Simulation summary

monoclinic Al2 Ga1 In2 N8 Y3 (Cm) by PET-OMAD-S (machine-learned potential) → volume of the conventional unit cell 380.0 Å³, number of formula units Z 2
TiNbRu2 (P4/mmm) by PET-OMat-S (machine-learned potential) → volume of the conventional unit cell 61.27 Å³, number of formula units Z 1
triclinic Br8 Cu2 K1 Os1 (P-1) by r2SCAN+U+rVV10 → volume of the conventional unit cell 348.5 Å³, number of formula units Z 1
triclinic S1 Sb8 Se5 Te6 (P1) by PBE+D3(BJ) → volume of the conventional unit cell 577.5 Å³, number of formula units Z 1, volume per atom 28.88 Å³
cubic perovskite strontium germanate by MS2 → volume of the conventional unit cell (5 atoms) 54.75 Å³, volume per atom 10.95 Å³
trigonal Hg3 Mg1 Se3 Te1 (P3m1) by r2SCAN → volume of the conventional unit cell (8 atoms) 242.1 Å³
tetragonal Ag1 Pd1 Y2 (P4/mmm) by r2SCAN → volume of the conventional unit cell 90.45 Å³, number of atoms in the cell 4
monoclinic Ac1 Br1 Se1 (P21/c) by r2SCAN+rVV10 → volume of the conventional unit cell (12 atoms) 423.4 Å³
orthorhombic Cd3 S2 Se2 Zn1 (Pmm2) by LDA → volume of the conventional unit cell 194.9 Å³, number of atoms in the cell 8
B1 calcium oxide by LDA → volume of the conventional unit cell (8 atoms) 105.2 Å³
K2Fe3ZrF12 (R-3m) by PBE+U → volume of the conventional unit cell (hexagonal axes, Z = 3) 958.5 Å³
TaNbGe (P-62m) by r2SCAN → volume of the conventional unit cell 152.8 Å³, number of formula units Z 3, volume per atom 16.98 Å³
fcc palladium by PW91 → volume of the conventional unit cell (4 atoms) 61.13 Å³, volume per atom 15.28 Å³
monoclinic Ag3 Cl6 Fe1 (P21/c) by r2SCAN+U+rVV10 → volume of the conventional unit cell 422.4 Å³, number of formula units Z 2
orthorhombic Ag1 K2 S4 V1 (Fddd) by r2SCAN+D3 → volume of the conventional unit cell 1613 Å³, number of atoms in the cell 64, volume per atom 25.21 Å³
full-Heusler Ni2NbGa by HSE06+D3 → volume of the conventional unit cell (16 atoms) 199.5 Å³
cubic Au2 Hg1 In3 (Pn-3m) by r2SCAN → volume of the conventional unit cell 283.2 Å³, number of atoms in the cell 12
orthorhombic C1 Ge3 Si2 Sn2 (Amm2) by PET-OMat-S (machine-learned potential) → volume of the conventional unit cell 353.4 Å³, number of formula units Z 2, volume per atom 22.08 Å³
tetragonal As4 Cd1 Ge2 Mg1 (I-4) by r2SCAN → volume of the conventional unit cell 399.0 Å³, number of formula units Z 2
MoF3 (R-3c) by r2SCAN → volume of the conventional unit cell (hexagonal axes) 340.6 Å³, number of formula units Z 6, volume per atom 14.19 Å³
trigonal As4 Ca1 Mg5 (P-3m1) by r2SCAN → volume of the conventional unit cell (Z = 1) 221.9 Å³
tetragonal Hg1 Na2 Se4 Sn1 (I-4) by rev-vdW-DF2 → volume of the conventional unit cell 504.3 Å³, number of formula units Z 2
NaMgZn2InS5 (P21/m) by r2SCAN → volume of the conventional unit cell (20 atoms) 397.8 Å³
monoclinic Cl4 Se1 Te3 Zr2 (Cm) by rVV10 → volume of the conventional unit cell 566.2 Å³, number of atoms in the cell 20
TaMoIr3Co3 (Amm2) by PBEsol → volume of the conventional unit cell (Z = 2) 209.4 Å³, volume per atom 13.09 Å³
trigonal Ba1 Ca1 O12 Sb4 (P-31m) by PBEsol → volume of the conventional unit cell (18 atoms) 263.5 Å³
tetragonal Ca1 Cu1 S2 (P4/mmm) by revPBE → volume of the conventional unit cell 82.78 Å³, number of formula units Z 1
orthorhombic Ni1 Th1 (Pnma) by PBE → volume of the conventional unit cell (16 atoms) 346.1 Å³
monoclinic Cd2 Se2 Te3 Zn3 (Cm) by Stillinger-Weber (force field) → volume of the conventional unit cell 562.1 Å³, number of formula units Z 2
Os2Se3Te (P3m1) by PBE+D3(BJ) → volume of the conventional unit cell 126.5 Å³, number of atoms in the cell 6
tetragonal In1 Pd2 Pt5 (I4/mmm) by PBEsol → volume of the conventional unit cell 245.3 Å³, number of formula units Z 2, volume per atom 15.33 Å³
tetragonal Mo1 Nb4 Te4 (I4/m) by r2SCAN → volume of the conventional unit cell (18 atoms) 429.3 Å³